Calculated properties

* CsAs4O6I in P6/mmm: r²SCAN+rVV10 unit-cell volume 234.1 Å³, number of atoms in the cell 12, volume per atom 19.51 Å³
* TaNbCuNi in P4mm: r2SCAN meta-GGA unit-cell volume (Z = 1) 58.63 Å³
* triclinic C₆H₇FO₃ in P1, triclinic: HSE06+D3 unit-cell volume (17 atoms) 140.8 Å³
* L21 TiRu₂Sn: DFT-LDA unit-cell volume (16 atoms) 234.9 Å³
* Zn3GeO5 in P63/mmc: r2SCAN meta-GGA unit-cell volume (18 atoms) 182.5 Å³
* triclinic Hf₈Zr₇WO₃₂ in P1, triclinic: r2SCAN meta-GGA unit-cell volume (Z = 1) 537.6 Å³
* HfZrTaN3 in C2/c: HSE06 hybrid DFT unit-cell volume (24 atoms) 270.6 Å³
* monoclinic zirconium orthosilicate in C2/m, monoclinic: PET-MAD-S 1.6 (machine-learned potential) unit-cell volume 292.1 Å³, number of formula units Z 4
* monoclinic CoC₂N₂S₂ in C2/m, monoclinic: r²SCAN+rVV10 unit-cell volume 208.6 Å³, number of formula units Z 2
* orthorhombic FeCo₂Al₈ in Immm, orthorhombic: r2SCAN meta-GGA unit-cell volume 299.0 Å³, number of atoms in the cell 22
* tetragonal BaCaSb in P4/nmm, tetragonal: r²SCAN+SOC unit-cell volume (Z = 2) 223.4 Å³, volume per atom 37.24 Å³
* Rb3TaPoSe3 in R3m: r²SCAN+rVV10 unit-cell volume (hexagonal axes, Z = 3) 895.2 Å³
* orthorhombic Ag₂SnSTe₂ in Cmc2₁, orthorhombic: HSE06 hybrid DFT unit-cell volume 729.8 Å³, number of formula units Z 4, volume per atom 30.41 Å³
* rhombohedral K₄CdAs₂ in R3̄m, rhombohedral: PET-OMAD-S+D3(BJ) (machine-learned potential) unit-cell volume (hexagonal axes, 21 atoms) 733.3 Å³
* monoclinic PtNi₂Cu₃ in Cm, monoclinic: DFT (PBEsol) unit-cell volume 140.4 Å³, number of formula units Z 2, volume per atom 11.70 Å³
* monoclinic Cd₃Ga₂SnO₈ in Cm, monoclinic: MACE-MPA-0 (machine-learned potential) unit-cell volume (Z = 2) 374.2 Å³
* triclinic Ta₂AgF₁₂ in P1̄, triclinic: DFT-LDA unit-cell volume (Z = 1) 192.9 Å³
* triclinic LiC₅H₃O₄N₂·H₂O in P1, triclinic: r²SCAN+rVV10 unit-cell volume (Z = 1) 164.2 Å³
* chalcopyrite-type zinc silicon phosphide: HSEsol unit-cell volume (Z = 4) 298.3 Å³
* orthorhombic Sn₂GeSi₅ in Cmm2, orthorhombic: DFT-LDA unit-cell volume 364.5 Å³, number of formula units Z 2
* LaRhSi3 in I4mm: DFT (PBEsol) unit-cell volume (10 atoms) 177.0 Å³
* MgSnCSe in C2: r2SCAN meta-GGA unit-cell volume (Z = 4) 333.3 Å³
* cubic K₂TaBr₆ in Fm3̄m, cubic: DFT (PBEsol) unit-cell volume (36 atoms) 1104 Å³
* orthorhombic Ba₂SnTiO₆ in Amm2, orthorhombic: PET-OMAD-S (machine-learned potential) unit-cell volume (Z = 2) 269.6 Å³
* tetragonal CrAl₂ in I4/mmm, tetragonal: r2SCAN meta-GGA unit-cell volume (Z = 2) 84.66 Å³
* orthorhombic CsYCdSe₃ in Cmcm, orthorhombic: r2SCAN meta-GGA unit-cell volume 770.6 Å³, number of atoms in the cell 24, volume per atom 32.11 Å³
* monoclinic Ag₄CuAl₃ in P2/m, monoclinic: MACE-MPA-0 (machine-learned potential) unit-cell volume 128.5 Å³, number of formula units Z 1
* hexagonal PtZn in P6₃/mmc, hexagonal: DFT (PBE) unit-cell volume (4 atoms) 69.65 Å³, volume per atom 17.41 Å³
* hexagonal SrAuSn in P6̄m2, hexagonal: r2SCAN meta-GGA unit-cell volume 81.81 Å³, number of atoms in the cell 3
* orthorhombic Ca₂Ag₂BiSb in Pmc2₁, orthorhombic: DFT-LDA unit-cell volume 286.5 Å³, number of atoms in the cell 12, volume per atom 23.88 Å³
* orthorhombic ThIr in Cmcm, orthorhombic: r2SCAN meta-GGA unit-cell volume 187.6 Å³, number of formula units Z 4
* Ca2Si in Fm-3m: r2SCAN meta-GGA unit-cell volume 368.1 Å³, number of formula units Z 4, volume per atom 30.68 Å³